Calculated properties

formula	symmetry	theory	result
Cs2TlInI4	P2/m	LDA	volume of the conventional unit cell (8 atoms) 356.5 Å³
Ba2ZrPoO6	Fm-3m	r2SCAN	cell volume V (40 atoms) 640.8 Å³
Sc3S	Cmcm	r²SCAN+rVV10	unit cell volume (Z = 4) 316.6 Å³; volume per atom 19.79 Å³
Na2CdSnS4	I-4	PET-MAD-S 1.6 (machine-learned potential)	volume of the unit cell 426.2 Å³; number of atoms in the cell 16
SrCa2B12O21	Pmn21	r2SCAN	cell volume V (Z = 2) 589.0 Å³
NbFe	Pm-3m	r2SCAN	unit cell volume (Z = 1) 29.22 Å³
BaV2O6	C222	LDA	unit cell volume 801.4 Å³; number of formula units Z 6; volume per atom 14.84 Å³
CoSO4	Cmcm	r²SCAN+U	cell volume (24 atoms) 268.1 Å³
Zr5Ga3S	P63/mcm	r2SCAN	cell volume 346.7 Å³; number of atoms in the cell 18
zinc-blende AlAs	F-43m	LAK	unit cell volume (Z = 4) 188.3 Å³
3R-WSe2	R3m	r²SCAN+rVV10	conventional cell volume (hexagonal axes) 186.5 Å³; number of formula units Z 3
YIn5	Cmmm	r2SCAN	unit cell volume 301.7 Å³; number of formula units Z 2